DFT results

crystal	symmetry	system	theory	remark	result
Fe$_{3}$Rh$_{2}$PtNi$_{2}$	Cm	-	HSEsol	-	computed band gap 0.00 eV
YAl$_{3}$N$_{4}$	Cm	$\mathrm{Sm_{Y}}$	r2SCAN with HSE06 band edges	-	unpaired electrons outside 4f shells (charge +1) 1; unpaired electrons outside 4f shells (charge 0) 0.00
NbS	P$\bar{6}$m2	-	r2SCAN meta-GGA	-	mean Bader charge (Nb) 1.25 e; mean Bader charge (S) -1.25 e
La3Pt4Si4	Immm	-	r2SCAN meta-GGA	-	width of hyperbolic range 0.00 eV; mean interband ε2 from 800 to 2500 nm 30
Ba$_{2}$Pt$_{6}$GeAs	R$\bar{3}$m	-	r2SCAN meta-GGA	-	states at the Fermi level per eV per atom of its element (Ba 5d) 0.28; states at the Fermi level per eV per atom of its element (Pt 5d) 0.30; states at the Fermi level per eV per atom of its element (Ge 4s) 0.076; states at the Fermi level per eV per atom of its element (Ge 4p) 0.40; states at the Fermi level per eV per atom of its element (As 4s) 0.095; states at the Fermi level per eV per atom of its element (As 4p) 0.16
VMoSi$_{4}$	C2/m	-	DFT (PBEsol)	-	lowest optical phonon at the zone centre (negative if imaginary) 229.7 cm⁻¹; electron-phonon coupling constant λ 0.201; electrons' mean free path at 300 K 10.67 nm
In$_{0.0625}$Al$_{0.9375}$N/Al$_{0.9375}$Ga$_{0.0625}$N heterostructure, pseudomorphic on GaN(0001)	-	-	HSE06 with spin–orbit coupling	-	electron barrier from the first layer into the second 0.271 eV; computed first layer's gap 4.72 eV; computed second layer's gap 4.93 eV
CuNbO3	C2/m	-	r2SCAN meta-GGA	-	hole mass (at 31° from the normal to the ab plane) 10 m_e; hole mass (along b) 20 m_e; hole mass (at 31° from a) 23 m_e
KFe(HSO$_{4}$)(SO$_{4}$)·2H$_{2}$O	P1	-	r2SCAN+U	-	energy of formation -1.52 eV per atom
Zr$_{7}$AlN$_{2}$	Fm$\bar{3}$m	-	PET-MAD-S 1.6 (machine-learned potential)	without LO-TO splitting	top optical phonon 552 cm⁻¹
YSn$_{2}$Bi	P4/mmm	-	HSE06 hybrid DFT	-	computed band gap with spin-orbit coupling 0.00 eV
K$_{4}$HClBr$_{2}$	P2/m	+2.25% (001) biaxial strain, out-of-plane dimension fixed	r2SCAN meta-GGA	-	mean distance to the nearest neighbour 3.165 Å; shortest distance from Cl to its first shell of neighbours 3.176 Å; longest distance from Cl to its first shell of neighbours 3.176 Å